First-principles data

| compound | symmetry | method | result |
|---|---|---|---|
| boron monoselenide | P-3m1 | HSE06+D3 | cell volume V (Z = 2) 66.38 Å³ |
| As2 Pd4 Sb2 Zr3 | I-42m | r²SCAN | volume of the unit cell 475.9 Å³; number of atoms in the cell 22 |
| O6 Pb2 Ru1 Ti1 | P4/mmm | MACE-MPA-0 (machine-learned potential) | cell volume V 126.8 Å³; number of atoms in the cell 10; volume per atom 12.68 Å³ |
| PbHgS2 | P3m1 | r²SCAN | unit cell volume 242.3 Å³; number of formula units Z 2 |
| zinc blende cadmium telluride | - | PET-OMAD-S (machine-learned potential) | cell volume (Z = 4) 274.1 Å³; volume per atom 34.26 Å³ |
| Cd2 S2 Se1 Zn1 | Cmc2_1 | r²SCAN | unit cell volume 582.6 Å³; number of formula units Z 4; volume per atom 24.27 Å³ |
| Hg2 Mg2 S5 Sn1 | R3m | BEEF-vdW | conventional cell volume (hexagonal axes, 30 atoms) 637.8 Å³; volume per atom 21.26 Å³ |
| Ca1 Ga1 La1 Sn1 | Amm2 | HSE | unit cell volume 236.2 Å³; number of atoms in the cell 8 |
| Y2MnSeS3 | R-3m | GGA-PBEsol | cell volume V (hexagonal axes, 42 atoms) 1010 Å³ |
| PdRh3Ni | Cm | GGA-PBEsol | unit cell volume (10 atoms) 131.3 Å³; volume per atom 13.13 Å³ |
| In2 Mg6 Pt1 | P-62m | MS1 | cell volume V 191.2 Å³; number of atoms in the cell 9 |
| Au1 Co1 Fe1 Pd1 | Pmmm | EAM (force field) | conventional cell volume (Z = 1) 54.63 Å³ |